Computed values

r2SCAN predicts that CuIn$_3$Sr$_4$ (space group Pmm2, No. 25) has a states at the Fermi level of 0.58 per eV per atom.
r2SCAN predicts that FeNbNi (space group Imma, No. 74) has a states at the Fermi level of 1.27 per eV per atom.
r2SCAN gives Fe$_3$Nb$_4$Si$_5$ (space group Amm2, No. 38) a states at the Fermi level of 0.40 per eV per atom.
r2SCAN gives P$_3$TlZn$_4$ (space group R-3m, No. 166) a states at the Fermi level of 0.066 per eV per atom.